Task: estimate the r2SCAN+rVV10 result for 2H-niobium disulfide in No. 194.
Answer: unit cell volume 117.1 Å³ and number of formula units Z 2

Q: What does DFT (PBEsol) give for HgIn4P4S in R3m?
A: The unit cell volume (hexagonal axes) is 761.6 Å³ and the number of formula units Z is 3.

Q: What does r2SCAN meta-GGA give for La2CuAl in Pmm2?
A: The unit cell volume is 100.0 Å³, the number of atoms in the cell is 4 and the volume per atom is 25.01 Å³.

Task: estimate the r2SCAN+U result for K$_{5}$Co$_{2}$F$_{12}$ in No. 2.
Answer: unit cell volume (Z = 1) 293.4 Å³

Task: estimate the DFT (PBEsol) result for ZrIn$_{2}$Ga in No. 139.
Answer: unit cell volume (Z = 2) 160.8 Å³

Q: What does r2SCAN meta-GGA give for ZrW3CrN5 in R3m?
A: The unit cell volume (hexagonal axes, 30 atoms) is 308.6 Å³.

Q: What does DFT (PBEsol) give for Pb$_{2}$CdSTe$_{2}$ in No. 164?
A: The unit cell volume (Z = 1) is 171.1 Å³.

Q: What does r2SCAN meta-GGA give for InAlO$_{3}$ in No. 12?
A: The unit cell volume is 235.6 Å³, the number of atoms in the cell is 20 and the volume per atom is 11.78 Å³.